Computed values

crystal	symmetry	method	spectral reflectance R(λ) at 450 nm [%]	spectral reflectance R(λ) at 550 nm [%]	spectral reflectance R(λ) at 633 nm [%]	spectral reflectance R(λ) at 650 nm [%]
trigonal HfNiAuAl intermetallic	P-3m1	r2SCAN	44	44	44	44
Sb	I41/amd	r2SCAN+rVV10	83	87	89	89
tetragonal holmium cobalt boride (HoCo2B2)	I4/mmm	r2SCAN	41	47	51	51
rhombohedral CaNiCu2 intermetallic	R3m	r2SCAN	52	54	56	57